Computed values

Crystal, Symmetry, Functional, Screened Coulomb repulsion μ
monoclinic Cu₇Ni₃, C2/m, a calculation of the electrons' pair interaction (RPA screening on LDA's bands), 0.26